magnesium ditantalate (space group P321) by r2SCAN (remark: signs depend on the cell's orientation) -> d11 coefficient 0.0 pC/N, d14 coefficient 5.1 pC/N
AlSiS3 (space group P-31m) by r²SCAN+rVV10 -> V<sub>zz</sub>(Al) -0.23 ×10²¹ V/m², asymmetry parameter of the electric field gradient at Al 0.00, magnitude of C<sub>Q</sub>(Al) 0.822 MHz, highest pure quadrupole resonance frequency of aluminum 0.247 MHz, V<sub>zz</sub>(Si) -4.27 ×10²¹ V/m², asymmetry parameter of the electric field gradient at Si 0.00